Calculated properties

When SrPt3Ge (Cmcm) is calculated with r2SCAN meta-GGA, the σ_abs/V for a small spherical nanoparticle in water at λ = 400–700 nm is 17 μm²/μm³ and the σ_abs/V for a small spherical nanoparticle in water at λ = 700–1350 nm is 4.1 μm²/μm³.

We ran r2SCAN meta-GGA on MgCu2Ga (Fm-3m) and found that its Bader partial charge averaged over Mg sites is 1.60 e, its Bader partial charge averaged over Cu sites is -0.65 e and its Bader partial charge averaged over Ga sites is -0.30 e.

When interstitial oxygen in thortveitite-type scandium digermanate is calculated with HSE06 hybrid DFT (remark: The perfect crystal gains by a distortion that a defect or a carrier set off in another calculation, so it is probably unstable at 0 K, and these numbers are for the undistorted form), the transition level ε(0/-2) measured from the VBM is 2.35 eV and the transition level ε(0/-2) measured down from the CBM is 3.98 eV.

When the cubic ZnSe(110)/cubic Ag2O(110) heterointerface, fit 2 is calculated with r2SCAN+rVV10 with HSE06 band edges, the VBO (ZnSe − Ag2O) is -0.239 eV and the CBO (ZnSe − Ag2O) is 1.07 eV.